Computed values

Hg(OH)F (P212121); r2SCAN + spin-orbit coupling; Seebeck coefficient S of the undoped material at 900 K -644 μV K⁻¹